Crystal, Symmetry, Case, Method, Remark, Result
CaMg2Sb2, P-3m1, -, hybrid DFT (HSE06), -, calculated least direct gap 2.08 eV; calculated band gap with spin-orbit coupling 1.15 eV
chalcopyrite CdSiSb2, -, antimony-on-cadmium antisite (Sb_{Cd}), r2SCAN+rVV10 with HSE06 band edges, further charges may be stable, emission width at 300 K (hole capture at charge -1) 0.22 eV
V2Rh5Ir, "Amm2, #38", -, DFT (r2SCAN), -, states at the Fermi level 0.53 per eV per atom
SrMn2S4, "Fdd2, #43", -, DFT (r2SCAN), -, net magnetic moment 0.0 μB/atom